Computed values

1. BaSbTe3 [P21/c]: DFT (r2SCAN) unit-cell volume (20 atoms) 742.4 Å³
2. AlCaSi [I4<sub>1</sub>md, no. 109]: r²SCAN+SOC unit-cell volume 264.0 Å³, number of formula units Z 4
3. CaBeGe [P4/nmm]: DFT (r2SCAN) unit-cell volume 111.7 Å³, number of formula units Z 2
4. Au<sub>2</sub>K<sub>2</sub>MgSe<sub>4</sub>Zn [C222, no. 21]: PET-OMat-S+D3(BJ) (machine-learned potential) unit-cell volume 517.2 Å³, number of atoms in the cell 20